First-principles data

DFT (r2SCAN) run on intermetallic RhPtZn3Sn2 (P63/mmc) finished: energy above hull = 10 meV/atom, cohesive energy = 3.57 eV/atom, states at Fermi level = 0.33 per eV per atom, unenhanced Sommerfeld coefficient = 5.53 mJ/(mol K²), density = 9.77 g/cm³, formation energy with spin-orbit coupling = -0.416 eV/atom
DFT (r2SCAN) run on intermetallic Zr2TaAu (Pmmm) finished: energy above hull = 87 meV/atom, cohesive energy = 5.94 eV/atom, states at Fermi level = 0.82 per eV per atom, unenhanced Sommerfeld coefficient = 7.76 mJ/(mol K²), density = 11.59 g/cm³, formation energy with spin-orbit coupling = -0.273 eV/atom